DFT results

| Formula | Space group | Functional | Valence band edge splitting ΔE_v between spin channels [eV] | Width of the fully spin-polarized energy window above the CBM [eV] |
|---|---|---|---|---|
| tetragonal Cs3F6Mn | I4/mmm, No. 139 | r²SCAN+U | 2.36 | 2.01 |
| monoclinic K2NpSe4Y | P2/m, No. 10 | r²SCAN+rVV10 | 1.65 | 0.23 |
| Na3Cr2SbTe6 | C2/m | r²SCAN+rVV10 | 0.31 | 1.21 |
| cubic CeCl6Fr2Li | Fm-3m, No. 225 | r²SCAN+U | 2.08 | 0.86 |
| monoclinic AmK3O8P2 | P21/m, No. 11 | r²SCAN | 1.71 | 2.49 |
| monoclinic Ag2S3U | C2/m, No. 12 | r²SCAN | 0.59 | 0.83 |
| monoclinic Cl6CrKY | C2/c, No. 15 | r²SCAN+U+rVV10 | 2.44 | 1.48 |
| alpha-NaFeO2-type CeKS2 | - | r²SCAN+rVV10 | 2.09 | 0.17 |
| cubic Cr4MnSe8Zn | F-43m, No. 216 | r²SCAN | 0.58 | 0.17 |
| triclinic F6Hg3MoSe2 | P-1, No. 2 | r²SCAN+U | 1.58 | 0.02 |
| triclinic Gd3La5O12 | P1, No. 1 | r²SCAN | 0.06 | 0.03 |
| rhombohedral CrNaSe2 | R-3m, No. 166 | r²SCAN | 0.10 | 0.77 |
| triclinic AgBi6O20P4 | P-1, No. 2 | r²SCAN | 0.24 | 3.12 |
| Zn2WMoO6 | P21/c | r²SCAN+U | 2.02 | 0.60 |
| orthorhombic Cs2Pd2RhS4 | Fmmm, No. 69 | r²SCAN+rVV10 | 0.37 | 0.69 |
| monoclinic Pu2Rb3Te6U | C2/m, No. 12 | r²SCAN+rVV10 | 1.23 | 1.00 |